First-principles data

Crystal & Symmetry & Case & Theory & Result \\
\hline
TiRhPtSn & I$\bar{4}$m2, no. 119 & - & r²SCAN & average interband contribution to Im(ε) in the 800–2500 nm range 31 \\
LiGaPaCl6 & P-31c & - & r2SCAN+rVV10 & average electron effective mass 37.00 m₀ \\
LaPtAs & P$\bar{6}$m2, no. 187 & - & HSEsol & density of states within about 0.2 eV of the Fermi energy 0.264 states/eV per atom; mean Fermi velocity ⟨v$_{F}$⟩ 3.972 10⁵ m/s \\
Hf2S & P63/mmc & at 300 K & r²SCAN & 50% thermal conductivity accumulation frequency 92 cm-1; 90% thermal conductivity accumulation frequency 134 cm-1 \\
Na$_{2}$ZnSn$_{3}$ & Cm, no. 8 & - & r²SCAN & Re ε$_{r}$ at 633 nm wavelength 9.1; imaginary part of the dielectric function at 633 nm 24 \\
ScAgTe$_{2}$ & R3m, no. 160 & - & SevenNet-0 (machine-learned potential) & formation energy -0.8 eV atom⁻¹ \\
AuTl$_2$LiTe$_2$ & Ibam & - & r2SCAN+rVV10 & principal EFG component V$_{zz}$ at the Te site 21.8 ×10²¹ V/m²; Te quadrupolar asymmetry parameter η$_{Q}$ 0.99 \\
Sr4Sc4In3Ga & I4mm & -1% uniaxial strain along [110] & LDA & theoretical band gap 0.0 eV \\